{"compound": "YZrGa3", "space_group": "Cmcm", "method": "r²SCAN", "plasma energy ħω_p [eV]": 3.29, "root-mean-square Fermi velocity [×10⁵ m/s]": 4.71, "ρ_0 × λ [×10⁻¹⁶ Ω m²]": 22.2, "lowest plasma frequency ω_p [eV]": 1.87, "maximum plasma frequency [eV]": 4.29, "resistivity–mean free path product along the best axis [×10⁻¹⁶ Ω m²]": 12.9}
{"compound": "NaSr₂AcO₄", "space_group": "P2/m", "method": "r²SCAN", "average Bader volume per Na atom [Å3]": 9.2, "average Bader volume per Sr atom [Å3]": 17.0, "average Bader volume per Ac atom [Å3]": 22.3, "average Bader volume per O atom [Å3]": 18.1}